Computed values

ZrCuKTe2S in Cmcm, orthorhombic
functional: r2SCAN+rVV10
unit cell volume: 615.4 Å³
number of formula units Z: 4

Fe2Zr2AsI in R3m, rhombohedral
functional: MACE-MPA-0 (machine-learned potential)
unit cell volume (hexagonal axes, Z = 3): 309.9 Å³